{"compound": "LuNaPo2", "space_group": "R-3m", "method": "GGA-PBEsol", "cell volume (hexagonal axes, Z = 3) [Å³]": 385.0, "volume per atom [Å³]": 32.08}
{"compound": "half-Heusler MnCoSb", "space_group": "F-43m", "method": "r²SCAN", "conventional cell volume [Å³]": 200.0, "number of formula units Z": 4}
{"compound": "Hg2STe", "space_group": "Cm", "method": "LDA", "unit cell volume [Å³]": 695.8, "number of atoms in the cell": 24, "volume per atom [Å³]": 28.99}
{"compound": "silver thallium telluride AgTlTe", "space_group": "Cmcm", "method": "PET-OMat-S (machine-learned potential)", "remark": "doubtful: it relaxed to a cell whose proportions differ from the given one's by over 8%", "conventional cell volume (Z = 4) [Å³]": 376.6, "volume per atom [Å³]": 31.38}